Simulation summary

- monoclinic Rb2KHoF6 (P21/c, #14): r2SCAN meta-GGA square root of the per-axis mean-square displacement (MSD) of Rb at 0 K 0.057 Å, square root of the per-axis mean-square displacement (MSD) of K at 0 K 0.058 Å, square root of the per-axis mean-square displacement (MSD) of Ho at 0 K 0.037 Å, square root of the per-axis mean-square displacement (MSD) of F at 0 K 0.080 Å
- tetragonal La2Pd4InSb3 (P-4m2, #115): r2SCAN meta-GGA In 5s electron count per atom (filled states) 1.2, band center ε_5s − EF of occupied In states -5.83 eV, In 5p electron count per atom (filled states) 2.1, band center ε_5p − EF of occupied In states -3.09 eV, Sb 5s electron count per atom (filled states) 1.5, band center ε_5s − EF of occupied Sb states -10.03 eV
- cubic Zn2TiO4 (Fd-3m, #227): r2SCAN shifted to the HSE06 gap long-wavelength refractive index 2.06, optical permittivity ε_opt 4.25, refractive index at a wavelength of 589 nm 2.11, νd 33, direct absorption edge (α = 1 μm⁻¹) 5.33 eV, calculated energy difference ΔE (absorption onset minus band gap) 0.18 eV [lab value: refractive index = 2.17 (at 589 nm)]
- trigonal Ni4Ta2O9 (P-3c1, #165): r2SCAN+U bulk elastic modulus 192 GPa
- Pb2RhF7 (P21/c): r2SCAN meta-GGA linear pressure coefficient of Eg -4.8 meV/GPa, calculated band gap volume deformation potential 0.28 eV, calculated V(∂Eg^dir/∂V) 0.28 eV, inverse volume compressibility 58.0 GPa
- tetragonal Ta4VC5 (I4/m, #87): r2SCAN meta-GGA bulk elastic modulus 314 GPa
- a-Ga40O60 (at.%), Ti-on-Ga substitution, averaged over sites, EF = E_VBM, μ_Ti from ω-Ti, μ_Ga from α-Ga: r2SCAN meta-GGA (remark: the same calculation in HSE06 failed its lab check; a learned potential made the glass; only 3 of 6 sites gave a value) defect formation energy E_f in the 0 charge state -2.35 eV
- rhombohedral MgCr3VSe8 (R3m, #160): PET-OMat-S (machine-learned potential) C44 18.55 GPa, Poisson's ratio (Voigt–Reuss–Hill average) 0.309, polycrystalline longitudinal sound velocity 3.891 km/s, polycrystalline transverse sound velocity 2.046 km/s, elastic-constant Debye temperature TD 243.4 K
- rhombohedral NiCu (R-3m, #166): r2SCAN meta-GGA density of states at the Fermi level 1.00 per eV per atom
- orthorhombic Dy2ReB6 (Pbam, #55): r2SCAN meta-GGA average interband contribution to Im(ε) in the 800–2500 nm range 18
- hexagonal Zn(10-10) on a cubic CaS(100) substrate: r2SCAN+rVV10 (remark: this method failed a lab check: work of separation) work of separation (WoS) 0.639 J/m²
- tetragonal CsBCl4 (P42/nmc, #137): HSE06 hybrid DFT calculated bandgap 6.76 eV
- triclinic TlCu2PdCl8 (P-1, #2): HSE06 hybrid DFT calculated bandgap 0.88 eV
- orthorhombic Pd2GeSb (Pmc21, #26), at the lattice parameters of Rh2GeSb: TPSS electronic density of states near the Fermi level (within about 0.2 eV) 0.448 states/eV per atom
- a-Si58H42 (1.881 g/cm3): r2SCAN+rVV10 (remark: a learned potential made the glass; this method failed its lab check; its conductivities tend to be low) κAF at 100 K 0.291 W/(m·K), κAF at 150 K 0.367 W/(m·K), κAF at 200 K 0.415 W/(m·K), κAF at 250 K 0.448 W/(m·K), κAF at 400 K 0.498 W/(m·K), κAF at 500 K 0.512 W/(m·K)
- rhombohedral Sc2Te3 (R-3, #148), for T = 300 K: r2SCAN+rVV10 phonon thermal conductivity along the a axis 3.7 W/(m·K), LTC along the b-axis 3.7 W/(m·K), lattice thermal conductivity along [001] 3.0 W/(m·K)
- yttrium aluminum garnet (Y3Al5O12), Zr-on-Y substitution, at the allowed chemical potentials that minimize its formation energy: r2SCAN with HSE06 band edges formation energy ΔEf with the Fermi level at the center of the bandgap -1.06 eV
- monoclinic Ga7P2As3Sb2 (Cm, #8), under 2 GPa pressure: WC volume 23.1 Å³ per atom
- a-Ge13Se87: r2SCAN+rVV10 (remark: a learned potential made the glass) ρ 4.19 g/cc
- a-Ge30Sb21Se26S23: r2SCAN+rVV10 (remark: a learned potential made the glass; this method failed its lab check; its conductivities tend to be low) κAF at 600 K 0.180 W/(m·K)
- cubic Sr3Rh4Zn4 (I-43m, #217): r2SCAN meta-GGA volume 21.0 Å³ per atom
- hexagonal CdTa3B8 (P6/mmm, #191): SevenNet-0 (machine-learned potential) (remark: without LO-TO splitting) highest-frequency Γ mode without LO–TO splitting 692 cm-1
- orthorhombic PrSi (Pnma, #62): r2SCAN, from the optical spectrum Drude plasma frequency 3.19 eV
- MgSnN2 (Pna21), Li on Mg's site: r2SCAN with HSE06 band edges (remark: further charges may be stable) emission linewidth at 300 K for electron capture by the 0 charge state 0.44 eV
- cubic V2CrFe (Fm-3m, #225), at the lattice parameters of V2MoFe: DFT (PBEsol) magnetic moment 0.00 Bohr magnetons per atom
- RbMnHfF7 (Cmcm): r2SCAN+U electron effective mass 0.57 m0
- monoclinic Y6Sn2SbTe3 (C2/m, #12): r2SCAN+rVV10 E_f -1.39 eV atom⁻¹
- trigonal Sr3CeFe2O9 (P-3m1, #164): r2SCAN+U mean Bader atomic volume of strontium 16.6 Å^3, mean Bader atomic volume of cerium 14.5 Å^3, mean Bader atomic volume of iron 6.8 Å^3, mean Bader atomic volume of oxygen 13.2 Å^3
- TlAlSi3O8 (P-1): r2SCAN meta-GGA volume 14.4 Å³ per atom
- hexagonal CaCdPH (P63mc, #186): r2SCAN meta-GGA electron effective mass 0.46 m0
- trigonal HfZr2C3 (P-3m1, #164): r2SCAN meta-GGA Tc using a Morel–Anderson pseudopotential μ* of 0.10 0.00 K, Tc using a Morel–Anderson pseudopotential μ* of 0.16 0.00 K
- hexagonal antiperovskite Ba3SbN (P63/mmc, #194), n-type carriers: r2SCAN + spin-orbit coupling (remark: The undoped crystal's own electrons and holes change the coefficient by 10 μV/K or more up to 10¹⁸ per cm³ at 900 K, and the second set's often at heavier doping and lower temperature too. Those values hang on the gap, and on giving electrons and holes the same relaxation time. r2SCAN usually makes a gap too narrow. HSE06 gives these bands a gap of 1.30 eV) max. power factor/τ (T = 300 K) 6.1 ×10¹⁰ W/(m K² s), max. power factor/τ (T = 600 K) 23 ×10¹⁰ W/(m K² s), max. power factor/τ (T = 900 K) 44 ×10¹⁰ W/(m K² s)